First-principles data

According to r²SCAN+rVV10 shifted to the HSE06 gap, trigonal CsPbScI₆ (P312, No. 149) has an index of refraction at 589 nm for light polarized perpendicular to the c-axis of 2.18 and a refractive index along the c axis at 589 nm of 2.06. According to r²SCAN+rVV10 shifted to the HSE06 gap, monoclinic CdCN₃H₆Br₃ (C2/c, No. 15) has a principal refractive index at 589 nm (axis close to the bc-plane normal) of 1.75, a principal refractive index at 589 nm (axis inclined 3° to c) of 1.85 and an index of refraction along b at a wavelength of 589 nm of 1.86. According to r²SCAN shifted to the HSE06 gap, orthorhombic NaBaNdGe₃O₉ (P2₁2₁2₁, No. 19) has a refractive index na at 589 nm of 1.78, an index of refraction along b at a wavelength of 589 nm of 1.76 and a refractive index along the c axis at 589 nm of 1.76. According to r²SCAN+rVV10 shifted to the HSE06 gap, monoclinic CsAgZrSeS₂ (P2₁/m, No. 11) has a refractive index at 589 nm in a direction 14° from the a axis of 2.59, an index of refraction along b at a wavelength of 589 nm of 2.99 and a principal refractive index at 589 nm (axis inclined 37° to c) of 3.08. At the r²SCAN+rVV10 shifted to the HSE06 gap level, ZnZrCl6 (P-31c) shows an index of refraction at 589 nm for light polarized perpendicular to the c-axis of 1.98 and a refractive index along the c axis at 589 nm of 1.93. According to r²SCAN+U+rVV10 shifted to the HSE06 gap, tetragonal Cs₂CuMnCl₆ (P4/nmm, No. 129) has an index of refraction at 589 nm for light polarized perpendicular to the c-axis of 2.92 and a refractive index along the c axis at 589 nm of 2.15. At the r²SCAN+rVV10 shifted to the HSE06 gap level, triclinic C₄H₉N₉O₅ (P1̄, No. 2) shows a refractive index at 589 nm in a direction 18° from the a axis of 1.56, a principal refractive index at 589 nm (axis inclined 36° to c) of 2.00 and a refractive index at 589 nm for light polarized at 31° to b of 2.11. At the r²SCAN+rVV10 shifted to the HSE06 gap level, triclinic C₂₂H₃₀CdCl₂N₁₀O₆S₂ (P1̄, No. 2) shows a principal refractive index at 589 nm (axis inclined 29° to c) of 1.62, a refractive index at 589 nm for light polarized at 46° to b of 1.90 and a refractive index at 589 nm in a direction 35° from the a axis of 2.55.